First-principles data

SevenNet-l3i5 (machine-learned potential) gives Fe2SeTe (space group P-6m2) a cell volume of 67.54 Å³ and a number of formula units Z of 1.
DFT-r2SCAN predicts that monoclinic RbAgZrSeS2 (space group P2_1/m) has a volume of the conventional unit cell of 307.3 Å³ and a number of formula units Z of 2.
DFT-PBEsol predicts that orthorhombic InGaSb2 (space group Pmmn) has a unit cell volume of 239.2 Å³ and a number of formula units Z of 2.
DFT-r2SCAN predicts that IrCu3 (space group Pnma) has a volume of the unit cell (Z = 4) of 197.6 Å³.
DFT-PBEsol predicts that monoclinic Ba2MgHgO4 (space group P2/m) has a unit cell volume of 181.6 Å³ and a number of formula units Z of 1.
r2SCAN+rVV10 gives tetragonal RbMg4P3 (space group P4/mmm) a unit cell volume (8 atoms) of 191.8 Å³.
DFT-PBE predicts that orthorhombic TaW (space group Amm2) has a volume of the conventional unit cell (12 atoms) of 204.8 Å³.
DFT-PBE predicts that Se (space group C2/m) has a volume of the conventional unit cell of 195.4 Å³ and a number of atoms in the cell of 6.
DFT-r2SCAN gives Bi2MgTiO6 (space group R3) a cell volume V (hexagonal axes, Z = 3) of 378.3 Å³.
optB88-vdW gives AuCu3-type TmPt3 a volume of the unit cell of 68.52 Å³ and a number of formula units Z of 1.
SevenNet-0 (machine-learned potential) predicts that rhombohedral NbZrCN (space group R3m) has a unit cell volume (hexagonal axes) of 143.3 Å³ and a number of formula units Z of 3.
DFT-PBE gives trigonal V2NbC3 (space group P-3m1) a cell volume V (6 atoms) of 58.66 Å³.
optB86b-vdW gives hexagonal TaWSe4 (space group P-6m2) a volume of the unit cell of 127.7 Å³, a number of formula units Z of 1 and a volume per atom of 21.28 Å³.
DFT-PBEsol gives cubic Ag15P4S16Cl3 (space group I-43d) a cell volume V of 3173 Å³, a number of formula units Z of 4 and a volume per atom of 20.87 Å³.
DFT-r2SCAN predicts that orthorhombic Hg4Se3Te (space group Pmm2) has a cell volume V of 248.6 Å³, a number of formula units Z of 1 and a volume per atom of 31.08 Å³.
DFT-PBEsol predicts that rhombohedral CeYLu2O6 (space group R32) has a volume of the conventional unit cell (hexagonal axes) of 413.1 Å³ and a number of formula units Z of 3.
rSCAN predicts that NiPtAl2 (space group P4/mmm) has a conventional cell volume (Z = 1) of 52.96 Å³ and a volume per atom of 13.24 Å³.
EAM (force field) gives Pt3Cu4 (space group R3m) a unit-cell volume (hexagonal axes) of 273.4 Å³ and a number of formula units Z of 3.
DFT (LDA) gives orthorhombic TlCuO (space group Pmmm) a unit cell volume (3 atoms) of 52.66 Å³.
WC predicts that orthorhombic Ba2ZnS3 (space group Pnma) has a unit cell volume of 616.8 Å³ and a number of atoms in the cell of 24.
DFT-PBEsol predicts that monoclinic Ti3MoN2 (space group C2/m) has a unit cell volume of 290.7 Å³, a number of atoms in the cell of 24 and a volume per atom of 12.11 Å³.
DFT-r2SCAN predicts that rhombohedral KRhS2 (space group R3m) has a unit cell volume (hexagonal axes) of 241.1 Å³ and a number of formula units Z of 3.
r2SCAN+rVV10 gives tetragonal La2CdSi2 (space group P4/mbm) a unit cell volume (10 atoms) of 250.2 Å³ and a volume per atom of 25.02 Å³.
PET-OMAD-S (machine-learned potential) predicts that Ge2Si (space group I41/amd) has a volume of the unit cell of 260.3 Å³ and a number of formula units Z of 4.